First-principles data

At the r2SCAN+rVV10 level, CsGdMnTe3 in Cmcm shows a ΔE_hull of 0.0 meV per atom, a crystal binding energy relative to isolated atoms of 3.99 eV per atom, a density ρ of 5.51 g/cm³ and an E_form (SOC) of -1.314 eV per atom. According to HSE06, MgCu2SiSeS3 in Cm has a theoretical bandgap of 2.68 eV. According to r2SCAN+rVV10 with HSE06 band edges, cubic PbSe (111)/trigonal Si3N4 (10-10) has a band offset VBM(PbSe) − VBM(Si3N4) of 1.33 eV. According to r2SCAN, Sn3YBa in Cmcm has a mean imaginary part of the interband dielectric function from 800 to 2500 nm of 23. According to r2SCAN, Bi2YBa3O9 in P-3m1 has a G-modulus of 71.4 GPa, an elastic modulus (E) of 180 GPa, a Poisson's ratio (μ) of 0.26, a density ρ of 7.25 g/cm³, a K of 124 GPa and a universal anisotropy index A^U of 0.19. According to r2SCAN+rVV10 with HSE06 band edges, Eu replacing In (EuIn) in wurtzite InP in P63mc (under the most favorable growth conditions for the defect) has an E_f(q = +1, EF = E_VBM) of 2.46 eV, an E_f(q = 0, EF = E_VBM) of 1.95 eV and an E_f(q = -1, EF = E_VBM) of 2.69 eV. According to r2SCAN, Ga3IrMg3 in C2/m has an average Bader charge of Mg of 1.55 e, an average Bader charge of Ir of -2.21 e and an average Bader charge of Ga of -0.81 e. According to r2SCAN with HSE06 band edges, the InAlP2 (001)–YPd3 interface (remark: this method failed its lab check) has a ΦBn of 1.14 eV and a ΦBp of 1.09 eV. At the r2SCAN shifted to the HSE06 gap with spin–orbit coupling level, BiRbBr4 in C2/c shows an index of refraction at 589 nm along a principal axis tilted 27° from a of 2.15, a nb(589 nm) of 2.19 and a principal index of refraction at λ = 589 nm with vibration direction 45° from c of 2.20. According to r2SCAN, RuTl2F6 in C2/m has an electron band mass of 31.00 m_0. According to r2SCAN with spin–orbit coupling, free holes in Mo2AgYO8 in C2/m has a S at carrier concentration 1e+18 cm⁻³ and T = 300 K of 689 uV/K, a S at carrier concentration 1e+19 cm⁻³ and T = 300 K of 491 uV/K, a S at carrier concentration 1e+20 cm⁻³ and T = 300 K of 293 uV/K and a S at carrier concentration 1e+21 cm⁻³ and T = 300 K of 99 uV/K. According to B3LYP, Fe2MgO4 in Imma has an E_form of -2.19 eV per atom. As measured, Fe2MgO4 (Fd-3m) has a formation enthalpy of -1438 kJ/mol (298 K). At the r2SCAN level, CeCoSi2 in Cmcm shows an EFG Vzz (Co) of -1.14 ×10²¹ V/m², a Co quadrupolar asymmetry parameter ηQ of 0.37, a Co NQCC (absolute value) of 11.6 MHz and a highest-frequency Co NQR line of 2.44 MHz. According to r2SCAN with HSE06 band edges, O on F's site in Ba2Mg3F10 in C2/m (site 4i at 0.37 0 0.26) has a PL FWHM (300 K, electron capture, initial charge 0) of 0.80 eV. According to r2SCAN+U, SnCu6O8 in Fm-3m has a ΔE_hull of 57 meV per atom, a density ρ of 5.41 g/cm³ and an E_form (SOC) of -0.986 eV per atom. At the r2SCAN level, PuCe2Sb2N2 in C2/m shows a per-atom electron population of the occupied N(2p) states of 3.7 and a barycentre of the filled part of the N 2p band referenced to the valence band edge Ev of -2.93 eV. According to r2SCAN, Sn3Sc4La2O2 in I4/mmm has a C_abs/V of a small sphere in water (400–700 nm) of 15 μm²/μm³ and a C_abs/V of a small sphere in water (700–1350 nm) of 6.2 μm²/μm³. According to r2SCAN with HSE06 band edges, a Ge vacancy (VGe) in yavapaiite-type BaGeP2O8 (under the most favorable growth conditions for the defect) has a defect formation energy with EF halfway between the VBM and CBM of 5.18 eV. According to r2SCAN, Cu3V2O9(O2) in C2/m has an electron band mass of 2.30 m_0. At the a learned potential, harmonic, on a structure that the potential relaxed and DFT didn't level, ZrRhIn in P-62m shows a lowest Γ-point optical phonon frequency from a machine-learned potential (negative if imaginary) of 93 1/cm, a highest Γ-point phonon frequency without LO-TO splitting (machine-learning potential) of 219 1/cm, a minimum phonon frequency over cell-doubling q-points with a machine-learned interatomic potential (negative values denote imaginary frequencies) of 43 1/cm, a wavenumber of the largest imaginary mode from a machine-learned force field (written as negative, 0 if absent) of 0 1/cm, a highest phonon frequency from a machine-learned interatomic potential of 241 1/cm and a mean phonon frequency ⟨ω⟩ (MLIP) of 142 1/cm. According to r2SCAN+U, TiNiLiO4 in Imma has a mean atomic volume of 10.1 Å3/atom. At the r2SCAN level, RuNa3H7 in P42/mnm shows a ΔE_hull of 0.0 meV per atom, a crystal binding energy relative to isolated atoms of 2.69 eV per atom and a density ρ of 2.50 g/cm³. At the r2SCAN+rVV10 with HSE06 band edges level, Cl replacing S (ClS) in TiBa2S4 in Pnma (4c site (0.02, 0.25, 0.91), most favorable growth conditions for this defect) (remark: further charges may be stable) shows an E_f(q = +1, EF = E_VBM) of -0.90 eV and an E_f(q = 0, EF = E_VBM) of 1.35 eV. According to r2SCAN, AlN in R3m (remark: signs depend on the cell's orientation) has a r33 (ionic) of -1.21 pm/V, a r13 (ionic) of 0.58 pm/V, a r51 (ionic) of 0.50 pm/V and a r22 (ionic) of -0.14 pm/V.